DFT-r2SCAN predicts that TiHfSiGe [Cmm2, orthorhombic] has a unit-cell volume of 134.0 Å³ and a number of formula units Z of 2.
DFT-r2SCAN predicts that Cr3SiB4 [Pmmm] has a unit cell volume (Z = 1) of 66.80 Å³.
optB88-vdW gives Cu2Sb-type dimanganese antimonide a unit-cell volume (6 atoms) of 99.00 Å³.
DFT-r2SCAN predicts that Eu2O2(CO3) [Cmcm, orthorhombic] has a unit-cell volume of 412.5 Å³ and a number of formula units Z of 4.
DFT-r2SCAN gives MoFe2Al intermetallic [Fm-3m, cubic] (remark: doubtful: the cell isn't fully relaxed) a unit cell volume (Z = 4) of 196.4 Å³.
rev-vdW-DF2 gives WTa3 intermetallic [Cmmm, orthorhombic] a cell volume (8 atoms) of 138.9 Å³.
DFT-PBEsol predicts that MoAu intermetallic [Pm-3m, cubic] has a unit cell volume of 32.50 Å³ and a number of formula units Z of 1.
r2SCAN+D3(BJ) predicts that In3GaTe2SeS [Cm, monoclinic] has a unit cell volume of 502.5 Å³ and a number of formula units Z of 2.
DFT-r2SCAN gives Ti2TaMoC4 (titanium tantalum molybdenum carbide) [Cm, monoclinic] a unit-cell volume of 167.6 Å³ and a number of formula units Z of 2.
DFT-PBEsol predicts that NiPt3Sn4 intermetallic [P-3m1, trigonal] has a unit-cell volume of 153.5 Å³ and a number of atoms in the cell of 8.
DFT (LDA) predicts that TaBSe [R-3m] has a cell volume (hexagonal axes, 18 atoms) of 259.8 Å³ and a volume per atom of 14.43 Å³.
DFT-HSE06 predicts that Hf3TiRh2 intermetallic [P4mm, tetragonal] has a volume of the unit cell of 106.7 Å³ and a number of formula units Z of 1.